CaLa₂O₆Pb [R3̄, No. 148]; N12; cell volume (hexagonal axes, Z = 3): 459.7 Å³
GaInO₅Zn₂ [P6₃/mmc, No. 194]; DFT (PBE); cell volume (18 atoms): 220.8 Å³
ordered Sn₀.₇₅Ge₀.₂₅O₂ [Pmmm, No. 47]; DFT (PBE); cell volume V: 143.2 Å³; number of atoms in the cell: 12
chalcopyrite CuInSe2 [I-42d]; DFT (PBEsol); unit cell volume (16 atoms): 386.2 Å³
CsLiS [P6̄m2, No. 187]; PBEsol+D3(BJ); volume of the conventional unit cell: 75.61 Å³; number of atoms in the cell: 3
CCl₄OSc₄ [P2/m, No. 10]; DFT-LDA; unit cell volume: 163.5 Å³; number of formula units Z: 1
HfNSnZn [Cmcm, No. 63]; PET-OMAD-S (machine-learned potential); conventional cell volume (16 atoms): 284.6 Å³; volume per atom: 17.79 Å³
orthorhombic Br₂Pb; r2SCAN meta-GGA; unit cell volume: 378.4 Å³; number of atoms in the cell: 12
Heusler MnRu₂Si [Fm3̄m, No. 225]; r2SCAN meta-GGA; unit cell volume (16 atoms): 203.5 Å³; volume per atom: 12.72 Å³
Ca₂LuS₃ [P3̄m1, No. 164]; r2SCAN meta-GGA; unit-cell volume (Z = 1): 129.3 Å³; volume per atom: 21.55 Å³
stannite CoCu₂S₄Sn; DFT (PBEsol) (remark: not the ground state); cell volume V (Z = 2): 298.4 Å³; volume per atom: 18.65 Å³
C15 LaPt₂ [Fd3̄m, No. 227]; DFT (PBEsol); cell volume: 465.2 Å³; number of formula units Z: 8